Simulation summary

Calculations on double perovskite Ca3WO6 with B3LYP yield a volume of the unit cell of 263.2 Å³ and a number of atoms in the cell of 20.

With r2SCAN+D4, we obtain for Te3Cl2 in C2221 a cell volume V of 699.2 Å³ and a number of atoms in the cell of 20.

Calculations on kesterite-type Cu2ZnSiSe4 with PET-OMAD-S (machine-learned potential) yield a volume of the unit cell of 331.7 Å³ and a number of atoms in the cell of 16.

Calculations on CuInTiS3 in P21/m with DFT-r2SCAN yield a volume of the conventional unit cell of 242.4 Å³ and a number of atoms in the cell of 12.

With PET-OMat-S (machine-learned potential), we obtain for Al4Ga3BN8 in Pm a volume of the unit cell of 167.2 Å³, a number of formula units Z of 1 and a volume per atom of 10.45 Å³.

Calculations on LaPt5 in P6/mmm with DFT (LDA) yield a unit cell volume of 108.1 Å³ and a number of atoms in the cell of 6.

With DFT-r2SCAN, we obtain for RbSrCl3 in Pnma a unit-cell volume (20 atoms) of 670.8 Å³.

Calculations on Mg6HgO8 in Fm-3m with DFT-r2SCAN yield a unit cell volume of 625.2 Å³, a number of atoms in the cell of 60 and a volume per atom of 10.42 Å³.

Calculations on ordered PtSe0.75S0.25 in I-42m with SG4 yield a unit cell volume (16 atoms) of 326.9 Å³.

Calculations on Zr2NbSb in I-42m with DFT-r2SCAN yield a unit cell volume (Z = 8) of 688.0 Å³.

With DFT-r2SCAN, we obtain for LaAu3C3 in P-3m1 a cell volume (56 atoms) of 976.6 Å³.

Calculations on TlTeS in P21/c with DFT-r2SCAN yield a cell volume of 355.7 Å³ and a number of atoms in the cell of 12.